{"compound": "PbTlCsBr6", "space_group": "P312", "method": "r2SCAN+rVV10", "conduction-band density-of-states effective mass [m0]": 1.2, "effective density of states in the conduction band at room temperature [cm⁻³]": 3.3e+19, "E_CB2 − E_CB1 [eV]": 2.67, "effective mass of holes [m0]": 11, "density-of-states mass m_d* for holes [m0]": 8.6, "N_v at room temperature [cm⁻³]": 6.4e+20}
{"compound": "Al3La2C", "space_group": "Imm2", "method": "MS0", "formation energy [eV atom⁻¹]": -0.2}
{"compound": "AlMg2NaF8", "space_group": "Cmmm", "method": "r²SCAN", "average volume of sodium atoms by Bader partitioning [Å³]": 7.3, "average volume of magnesium atoms by Bader partitioning [Å³]": 4.6, "average volume of aluminum atoms by Bader partitioning [Å³]": 3.1, "average volume of fluorine atoms by Bader partitioning [Å³]": 14.1}
{"compound": "Tl2HfSi2O7", "space_group": "P21/m", "method": "r2SCAN shifted to the HSE06 gap", "long-wavelength refractive index": 1.97, "electronic dielectric constant": 3.88, "optical constant n at 589 nm": 2.02, "long-wavelength refractive-index anisotropy": 0.081, "Δn at 589 nm": 0.090, "V_d": 30}